crystal  symmetry  system  functional  remark  result  observed
CuVI3  P63/m  -  r2SCAN meta-GGA  -  calculated density 5.29 g/cm3; energy relative to competing phases 56 meV/atom; cohesive energy per atom 3.02 eV/atom  -
MoNbKO₆  P1, triclinic  -  r2SCAN meta-GGA  -  formation energy from the elements -2.48 eV/atom  -
Pb₂Rh  I4/mcm, tetragonal  -  r2SCAN meta-GGA  -  logarithmic average phonon frequency ω_log in r2SCAN 8.4 meV; intrinsic London penetration depth calculated with r²SCAN 55 nm; r2SCAN superconducting coherence length in the clean limit 438 nm; relative spread of the superconducting gap Δk across the Fermi surface in r2SCAN 38 %; twice the first moment of the Eliashberg function α²F(ω) in r2SCAN 53 meV²  -
ZnMgB₄C₄  P2/m, monoclinic  -  HSE06 hybrid DFT  -  net spin moment 0.00 μB per atom  -
Mg₈Si₃Ge  Pm3̄m, cubic  -  DFT-LDA  -  calculated bandgap 0.00 eV  -
4H-SnS₂  P6₃mc, hexagonal  nanosheet, number of layers: 3  MACE-MPA-0+D3(BJ) (machine-learned potential)  -  energy of cleavage 0.38 J m⁻²  -
TaSiC₂  P4̄m2, tetragonal  -  PET-OMAD-S (machine-learned potential)  without LO-TO splitting  highest optical phonon frequency at Γ 779 cm^-1  -
NbNaS₂  P6₃/mmc, hexagonal  uniaxially strained by -0.5% along [0001]  DFT (PBEsol)  -  lattice constant a 3.378 Å; c lattice constant 14.11 Å; calculated density 4.288 g/cm3; average nearest-neighbor distance 2.560 Å; d_min(S–first shell) 2.485 Å; distance from S to its farthest first-shell neighbor 2.485 Å  unstrained NbNaS2 (P63/mmc): a = 3.336, c = 14.52 Å